According to r2SCAN+rVV10, laitakarite (Bi4Se3) in R-3m has an E_f of -0.31 eV atom⁻¹.

At the r2SCAN level, CoAu2Zn5 in I4/mmm shows a 3d-projected local density of states at the Fermi level per eV per cobalt atom of 0.45, a 5d-projected local density of states at the Fermi level per eV per gold atom of 0.050 and a 3d-projected local density of states at the Fermi level per eV per zinc atom of 0.006.

At the r2SCAN level, ScNiIr2 in P4/mmm shows a product of resistivity and electron mean free path along the least favourable axis of 9.91 ×10⁻¹⁶ Ω m².

At the r2SCAN level, NdNiGe3 in Cmmm shows a germanium 4p occupation number per atom of 2.7 and a band center ε_4p − EF of occupied Ge states of -3.42 eV.

At the r2SCAN level, CaCuO2 in Cmmm shows a bulk modulus divided by modulus of rigidity of 2.96, a longitudinal elastic wave velocity (vl) of 6.21 km s⁻¹, a transverse speed of sound of 3.00 km s⁻¹, a Debye sound velocity vD of 3.37 km s⁻¹, a TD of 442 K and a minimum lattice thermal conductivity κ_min of 1.3 W/mK.

At the r2SCAN level, Co5Ge in Cmmm shows a magnetic moment of 1.42 μ_B/atom.

At the HSE06+D3 level, a sheet of In2GaTeSe2 in Cm (2 layers) shows a cleavage energy Ecl of 0.19 J/m².

According to r2SCAN+rVV10, C17H16O3S in P-1 has a m*h,a of 1.6 mₑ and a c-axis hole effective mass of 32 mₑ.

At the r2SCAN+D4 level, KHg2F5 in Immm shows a calculated band-gap energy of 1.90 eV.

At the r2SCAN level, NbPt5Al4 in Pmmm shows a niobium 4d occupation number per atom of 4.2, a band center ε_4d − EF of occupied Nb states of -2.65 eV, a platinum 5d occupation number per atom of 9.0, a band center ε_5d − EF of occupied Pt states of -4.49 eV, an aluminum 3p occupation number per atom of 2.2 and a band center ε_3p − EF of occupied Al states of -5.36 eV.

According to r2SCAN+rVV10, NpHIBr in R3m has an in-plane (ab) electron effective mass of 13 mₑ and a c-axis electron effective mass of 20 mₑ.

According to r2SCAN, the (110) surface of EuFe4P12 in Im-3 (ending in 2 P over Fe2P2) has a WF of 5.02 eV.

According to r2SCAN, Ni2B in I4/mcm has an E_f of -0.29 eV atom⁻¹. Experiment gives it a formation enthalpy of -0.22 eV/atom (tetragonal, 298 K).

According to r2SCAN, FrCo5Se8 in C2/m has a 3d-projected local density of states at the Fermi level per eV per cobalt atom of 0.14 and a 4p-projected local density of states at the Fermi level per eV per selenium atom of 0.048.

According to r2SCAN, La3Ni4Ga7 in C2/m has a lanthanum 5d occupation number per atom of 2.3, a band center ε_5d − EF of occupied La states of -2.68 eV, a lanthanum 4f occupation number per atom of 0.2, a band center ε_4f − EF of occupied La states of -1.63 eV, a nickel 3d occupation number per atom of 8.9 and a band center ε_3d − EF of occupied Ni states of -1.87 eV.

According to r2SCAN+rVV10, Cs2Pd3S4 in Fmmm (T/K = 600) has a phononic part of the thermal conductivity of 1.5 W/mK, an isotopically pure lattice thermal conductivity of 1.5 W/mK, a lattice thermal conductivity at a crystallite size of 100 nm of 1.3 W/mK, a phonon thermal diffusivity of 0.93 mm²/s, a CV of 1.57 MJ/(m³ K) and a mode-heat-capacity-weighted average anharmonic linewidth as a percentage of frequency of 2.9.

According to r2SCAN+rVV10, Pt2Te3 in R-3m has an elastic constant C11 of 167 GPa, an elastic constant C12 of 63.0 GPa, an elastic constant C13 of 37.2 GPa, an elastic constant C33 of 55.5 GPa, an elastic constant C44 of 36.0 GPa and an elastic constant C14 of 20.1 GPa.

At the HSE06 level, Na14Al4O13 in P2_1/c shows a calculated band-gap energy of 4.14 eV.

At the r2SCAN level, MnP4 in Cc shows a (∂Eg/∂T)_V at 300 K of -0.31 meV/K, an electron-phonon zero-point renormalization of the band gap (fixed lattice) of -99 meV and a vibrational correction to the static bandgap at 300 K without lattice expansion of -148 meV.

According to r2SCAN, Ta2NbO7F in Cmmm (remark: has imaginary modes; without LO-TO splitting) has a highest phonon wavenumber at q = 0 (without LO–TO splitting) of 880 cm^-1.

At the r2SCAN+U level, BaCuO2 in P4_2/mmc shows a magnetic moment of 0.00 μ_B/atom.

At the r2SCAN level, CsH3P2O6 in P-1 (T/K = 300) shows a frequency at 50% cumulative lattice thermal conductivity for 100 nm grains of 39 cm^-1 and a frequency at 90% cumulative lattice thermal conductivity for 100 nm grains of 408 cm^-1.

At the HSE06 level, ScTi2O5 in Cc shows a magnitude of the largest Ti magnetic moment within atomic spheres of 0.64 μ_B.

At the r2SCAN level, Mo4SiB in P4/mcc shows a 4d-projected local density of states at the Fermi level per eV per molybdenum atom of 0.89, a 3p-projected local density of states at the Fermi level per eV per silicon atom of 0.11 and a 2p-projected local density of states at the Fermi level per eV per boron atom of 0.11.

At the HSE06 level, CoS6F2 in P-1 shows a calculated band-gap energy of 2.38 eV.

At the the study of doping limits (r2SCAN+rVV10, against HSE06's band edges) level, Ge2TeSe in R3m shows a p-type doping limit above the VBM of -0.48 eV and an EC − EF at the n-type doping limit of 0.58 eV.

At the r2SCAN level, Ti2Ta5Mo2Hg2B16 in R-3m shows a magnetic moment of 0.00 μ_B/atom.

According to HSE06 with spin–orbit coupling, valence-band holes in Na2AuSb in Cmcm has a thermopower S with 1e+18 carriers/cm³ at 600 K of 542 μV/K, a thermopower S with 1e+19 carriers/cm³ at 600 K of 415 μV/K, a thermopower S with 1e+20 carriers/cm³ at 600 K of 230 μV/K and a thermopower S with 1e+21 carriers/cm³ at 600 K of 93 μV/K.

According to PBEsol, ordered Hf0.5Ti1.5Sn in P3m1 has an E_f of -0.38 eV atom⁻¹.

At the r2SCAN+U level, the (131) ScWO4 surface in Cmmm (outermost layer O, subsurface O and ScW) shows a surface energy γ of 1.41 J/m².

According to HSE06+D3(BJ), CuSnS3 in R-3 has a cell volume per atom of 19.8 Å^3/atom.

At the r2SCAN level, EuBO3 in P-1 shows an oxygen 2p occupation number per atom of 4.8 and a VBM-referenced center of mass of the occupied O 2p partial DOS of -2.97 eV.